Computed values

alpha-quartz GeO2 (P3121), vacancy of O next to interstitial H; HSE06 (remark: v_O–H_i(+3) may not be converged); net spin moment (charge +3): 0 μB
ordered Ba0.5Sr0.5ZnGe (P-3m1); r²SCAN; nearest neighbours (Zn–Ge): 2.53 Å; nearest neighbours (Sr–Zn): 3.36 Å; nearest neighbours (Ba–Ge): 3.52 Å
MnN (manganese mononitride) (P-1); r2SCAN shifted to the HSE06 gap; calculated onset above band gap: 0.27 eV; onset of direct absorption at 10 per μm: 2.07 eV; direct absorption at 589 nm: 13 per μm; efficiency of an ideal solar cell 0.5 μm thick by direct absorption: 20.7 %
CsKBiF6 (cesium potassium bismuth fluoride) (P-31c); r2SCAN shifted to the HSE06 gap; direct absorption at 589 nm: 0.00 per μm
MnAl(201) [P4/mmm]/CaP(10-10) [P-62m] interface; r2SCAN+rVV10 (remark: this method failed a lab check: work of separation); work of separation: 2.01 J/m²
SrCuCrS3 (Cmcm), at 600 K; r²SCAN; median free path (heat carriers): 8.5 nm; median speed (heat carriers): 2.7 km/s; median lifetime (heat carriers): 3.1 ps
GaMn4Se4S4 (F-43m); r2SCAN+rVV10; bulk modulus: 53 GPa
LiSrN (lithium strontium nitride) (P4_2/mmc); r2SCAN shifted to the HSE06 gap; calculated onset above band gap: 0.87 eV; onset of direct absorption at 10 per μm: 2.67 eV; direct absorption at 589 nm: 2.3 per μm; efficiency of an ideal solar cell 0.5 μm thick by direct absorption: 11.5 %
C4H12Br4CuN2 (C2/c); r2SCAN+rVV10; field gradient Vzz (N): -1.68 ×10²¹ V/m²; field gradient's asymmetry (N): 0.73; quadrupole coupling size (N): 0.832 MHz; highest NQR line (N): 0.776 MHz; field gradient Vzz (Cu): -15.1 ×10²¹ V/m²; field gradient's asymmetry (Cu): 0.42
ordered Ta2W0.5Mo2.5 (P4/mmm); r2SCAN+SOC (remark: doubtful: it includes the strain energy of another functional's geometry); formation energy: -0.18 eV per atom
intermetallic ZrCo4Al (F-43m); r²SCAN; states at the Fermi level: 1.18 per eV per atom
stillwellite-type calcium borophosphate; r²SCAN; powder d: 0.15 pm/V; largest d with pump and harmonic polarised alike: 0.22 pm/V; Miller ratio: 0.026 pm/V